{"formula": "SrSnTe2", "sg": "P4/mmm, tetragonal", "xc": "r2SCAN+rVV10", "electron effective mass in the ab plane [m₀]": 0.14, "c-axis electron effective mass [m₀]": 0.32}
{"formula": "NbSeCl3", "sg": "P2/c, monoclinic", "case": "holes", "xc": "r2SCAN + SOC", "remark": "The undoped crystal's own electrons and holes change the coefficient by 10 μV/K or more up to 10¹⁹ per cm³ at 900 K, and the second set's often at heavier doping and lower temperature too. Those values hang on the gap, and on giving electrons and holes the same relaxation time. r2SCAN usually makes a gap too narrow. HSE06 gives these bands a gap of 1.81 eV", "maximum PF/τ at room temperature [×10¹⁰ W/(m K² s)]": 4.7, "maximum PF/τ at 600 K [×10¹⁰ W/(m K² s)]": 7.5, "maximum PF/τ at 900 K [×10¹⁰ W/(m K² s)]": 7.3}
{"formula": "Ca2AlTaO6", "sg": "P21/c", "case": "start: r²SCAN", "xc": "GW (G0W0@r2SCAN)", "calculated bandgap energy [eV]": 6.67}
{"formula": "Tl2NiTiO6", "sg": "C2/m", "xc": "r2SCAN+U shifted to the HSE06 gap", "calculated absorption onset relative to the band gap [eV]": 0.56, "absorption threshold for vertical transitions at α = 10 μm⁻¹ [eV]": 2.92, "α_dir(589 nm) [per μm]": 0.69, "limiting efficiency of a 0.5-micrometre-thick solar cell based on the direct absorption spectrum [%]": 15.5}
{"formula": "cubic CeO2 (110) with a tetragonal NbRu (101) overlayer", "xc": "r2SCAN+rVV10", "shortest nearest-neighbor distance across the interface [Å]": 2.08, "interface dipole barrier [eV]": 1.18}
{"formula": "KAg2SbS4", "sg": "I-42m, tetragonal", "case": "using the r2SCAN-rVV10 relaxed structure", "xc": "an optimally tuned hybrid with spin-orbit coupling", "calculated smallest direct gap [eV]": 2.51}
{"formula": "Mg3In2P4", "sg": "C2/c, monoclinic", "case": "at p = 6 GPa", "xc": "PBEsol", "mean atomic volume [Å^3/atom]": 20.1}
{"formula": "HfSi2", "sg": "Fddd, orthorhombic", "xc": "r2SCAN", "partial DOS of Hf 5d states at EF per eV and Hf atom": 0.51, "partial DOS of Si 3p states at EF per eV and Si atom": 0.15}
{"formula": "Ni2CuAl3", "sg": "P3m1, trigonal", "xc": "PBEsol", "electronic density of states near the Fermi level (within about 0.2 eV) [states/eV per atom]": 0.444, "Hill-averaged shear modulus GH [GPa]": 55.44, "E_Hill [GPa]": 146.2, "elastic modulus C11 [GPa]": 193.9, "elastic modulus C12 [GPa]": 107.0, "elastic modulus C13 [GPa]": 81.68}
{"formula": "ScGaN2", "sg": "P3m1", "xc": "HLE17", "calculated min. direct gap [eV]": 2.761}
{"formula": "Na2TiGeS5", "sg": "Cmc21, orthorhombic", "xc": "r2SCAN shifted to the HSE06 gap", "refractive index na at 589 nm": 2.78, "nb(589 nm)": 2.63, "nc(589 nm)": 2.53}
{"formula": "LiCoO2", "sg": "Fd-3m", "xc": "evGW0", "calculated bandgap energy [eV]": 3.37}
{"formula": "CaLaPdZn2", "sg": "Imm2, orthorhombic", "xc": "PBEsol", "mean atomic volume [Å^3/atom]": 21.7}
{"formula": "SrPbCdO2Cl2", "sg": "Cm, monoclinic", "xc": "r2SCAN", "energy offset between the first and second valence bands [eV]": 0.76}
{"formula": "Hf3Ni2PtZn3", "sg": "P-62m, hexagonal", "xc": "r2SCAN", "bare Drude plasma energy [eV]": 4.00, "minimum unscreened plasma energy over polarizations [eV]": 3.31, "lowest-energy plasmon [eV]": 13.86, "solar absorptivity of the opaque material [%]": 43, "VLT (10 nm film) [%]": 18, "spectral extent of optical hyperbolicity [eV]": 0.00}
{"formula": "NaBi2Sb3O11", "sg": "Pn-3", "xc": "r2SCAN", "total (electronic + ionic) dielectric constant used for polaron modeling": 18.4}